DFT results

We ran RPA@r2SCAN on TaRhPdZn in I-4m2 and found that its formation energy is -0.51 eV/atom. When a random alloy of In1.5Ga0.5O3 in R-3c is calculated with r2SCAN, the formation energy is -1.86 eV/atom.